First-principles data

| Crystal | Space group | Method | Result |
|---|---|---|---|
| Mg2Ti2Se5 | P21/m, no. 11 | r2SCAN+rVV10 | unit cell volume 378.0 Å³; number of formula units Z 2 |
| TaV2Nb3N6 | P-62m, no. 189 | PET-OMAD-S (machine-learned potential) | unit cell volume 119.5 Å³; number of atoms in the cell 12 |